| compound | space group | theory | result |
|---|---|---|---|
| Y<sub>3</sub>AlS<sub>6</sub> | Cmc2<sub>1</sub>, no. 36 | DFT (r2SCAN) | largest Pockels coefficient 2.03 pm/V; largest n3r 27.9 pm/V; largest n3r over the permittivity along the field 2.27 pm/V |
| Sr<sub>4</sub>BiAsO | I4mm, no. 107 | r2SCAN and r2SCAN+rVV10 | largest Pockels coefficient 1.88 pm/V; largest n3r 38.6 pm/V; largest n3r over the permittivity along the field 2.76 pm/V |
| SrAu<sub>2</sub>F<sub>8</sub> | I422, no. 97 | DFT (r2SCAN) | largest Pockels coefficient 0.62 pm/V; largest n3r 2.34 pm/V; largest n3r over the permittivity along the field 0.56 pm/V |
| Er3CuSiS7 | P63 | DFT (r2SCAN) | largest Pockels coefficient 1.35 pm/V; largest n3r 23.4 pm/V; largest n3r over the permittivity along the field 1.43 pm/V |
| Cu<sub>2</sub>InAlSe<sub>3</sub>S | P1, no. 1 | DFT (r2SCAN) | largest Pockels coefficient 3.70 pm/V; largest n3r 85.4 pm/V; largest n3r over the permittivity along the field 8.01 pm/V |
| NaCaIrH6 | F-43m | DFT (r2SCAN) | largest Pockels coefficient 3.80 pm/V; largest n3r 26.6 pm/V; largest n3r over the permittivity along the field 3.26 pm/V; refractive index 1.913 |
| MgInGaSe<sub>4</sub> | I-4, no. 82 | r2SCAN and r2SCAN+rVV10 | largest Pockels coefficient 3.90 pm/V; largest n3r 58.0 pm/V; largest n3r over the permittivity along the field 6.41 pm/V |
| hexagonal Al<sub>4</sub>SiC<sub>4</sub> | - | DFT (r2SCAN) | largest Pockels coefficient 1.02 pm/V; largest n3r 22.0 pm/V; largest n3r over the permittivity along the field 1.36 pm/V |